Crystal; Space group; System; Method; Remark; Result
Ag2SnTe2S; Cmc2_1; hole transport; r2SCAN with spin–orbit coupling; The undoped crystal's own electrons and holes change the coefficient by 10 μV/K or more up to 10¹⁹ per cm³ at 300 K, up to 10²⁰ at 600 K and up to 10²⁰ at 900 K, and the second set's often at heavier doping and lower temperature too. Those values, of which some even have their sign reversed, hang on the gap, and on giving electrons and holes the same relaxation time. r2SCAN usually makes a gap too narrow. HSE06 gives these bands a gap of 0.52 eV; "Seebeck coefficient α for a doping density of 1e+18/cm³ at 300 K 1 μV K⁻¹; Seebeck coefficient α for a doping density of 1e+19/cm³ at 300 K 373 μV K⁻¹; Seebeck coefficient α for a doping density of 1e+20/cm³ at 300 K 201 μV K⁻¹; Seebeck coefficient α for a doping density of 1e+21/cm³ at 300 K 42 μV K⁻¹"
Hf2NbAl; P4/mmm; -; DFT-r2SCAN; -; "unscreened plasma energy of the conduction electrons 3.77 eV; smallest eigenvalue of the unscreened plasma frequency tensor 3.35 eV; lowest-energy plasmon 17.17 eV; localized surface plasmon resonance quality factor −ε1/ε2 at 633 nm 0.02; solar energy absorption of an opaque layer 41 %; T_vis of a 10 nm film 21 %"
LaFe3; R-3m; -; DFT-r2SCAN; -; K0 82 GPa
LiThNSe; R-3m; +6.75% shear, axes [11-20] and [1-100]; r2SCAN+SOC; -; theoretical direct band gap 2.276 eV
Cs6OBr4; R-3c; -; TDDFT on the F centre (PBE0, in an embedded cluster); -; "mean F-center absorption energy (TDDFT) 1.73 eV; TD-DFT energy of the lowest component of the F-centre absorption band 1.56 eV; F-centre absorption band splitting by time-dependent density functional theory 0.41 eV"
KLaSi(CN2)4; P21212; -; DFT-r2SCAN; -; "position of the strongest Raman peak 2191 cm-1; percentage share of the strongest Raman line in the spectrum's area 19; Raman efficiency dS/dΩ of the most intense line 180 ×10⁻⁹ per cm per sr; Raman scattering efficiency integrated over the whole spectrum 960 ×10⁻⁹ per cm per sr; isotropic average of the electronic dielectric tensor 3.05"
Sr6CdHf(BO3)6; R-3; -; DFT-r2SCAN; -; "frequency-pressure slope of the highest phonon mode 3.6 cm-1/GPa; mode gamma of the highest-energy phonon 0.21; minimum phonon Gruneisen parameter with a low-frequency cutoff of 50 cm-1 -0.12; bulk modulus 77 GPa"
Pb2CdUO6; P21/c; -; DFT-HSE06; -; "theoretical smallest direct gap 3.25 eV; theoretical energy gap including spin-orbit interaction 2.99 eV; theoretical lowest direct bandgap including spin-orbit interaction 3.02 eV"
TbPdSb2; P4/nmm; -; DFT-r2SCAN; -; "imaginary dielectric function ε2 (interband only) at 3 eV 13; imaginary dielectric function ε2 (interband only) at 5 eV 7.1"
LaAlSe2; Pm; -; DFT-r2SCAN; -; "root-mean-square displacement of lanthanum atoms along a at 298 K 0.079 Å; u_rms(La) along b at 298 K 0.077 Å; rms vibrational amplitude of lanthanum in the c direction at 298 K 0.084 Å; root-mean-square displacement of aluminum atoms along a at 298 K 0.123 Å; u_rms(Al) along b at 298 K 0.097 Å; rms vibrational amplitude of aluminum in the c direction at 298 K 0.093 Å"
Ba4Ge3O10; I4/mmm; -; MACE-MPA-0 (machine-learned potential); -; formation energy per atom -2.30 eV atom⁻¹
C20H12CuN2O4; C2/c; neutral N vacancy, N-rich; r2SCAN+rVV10; -; "unrelaxed formation energy E_f 5.44 eV; net magnetic moment change Δμ -1 μ_B"
B2 YIr; -; -; DFT-r2SCAN; -; "mean αL (100 K) 6.1 ppm/K; mean αL (200 K) 7.5 ppm/K; mean αL (300 K) 7.8 ppm/K; mean αL (400 K) 7.9 ppm/K; mean αL (500 K) 8.0 ppm/K; mean αL (700 K) 7.9 ppm/K"
monolayer InSe stacked on monolayer PtS2; -; -; r2SCAN+rVV10 with HSE06 band edges; this method failed a lab check: barrier for holes; hole barrier from PtS2 into InSe -0.409 eV
Au3In2Ga; Cmcm; -; DFT-r2SCAN; -; K0 89 GPa
C8H10Se4; P2_1; -; rVV10; -; average volume per atom 12.3 Å3/atom